[r²SCAN+rVV10] Fr5TlCl6 in C2/m: average Bader volume of Fr = 44.6 Å³, average Bader volume of Tl = 35.0 Å³, average Bader volume of Cl = 38.3 Å³